First-principles data

ordered Sc0.5Ga0.5N (R-3m, No. 166), under uniaxial strain of -2% in the [0001] direction by PBEsol => lowest optical-branch frequency at the BZ center (negative for an imaginary mode) 145.9 1/cm, lattice thermal conductivity (κxx + κyy + κzz)/3 at 300 K 12.69 W/(m·K), κ_lat ⊥ c at 300 K 13.44 W/(m·K), κph ∥ c at 300 K 11.18 W/(m·K), directionally averaged lattice thermal conductivity at 300 K without isotope scattering 12.78 W/(m·K)
TbAgSe2 (I41md, No. 109) by r2SCAN => formation energy -1.4 eV per atom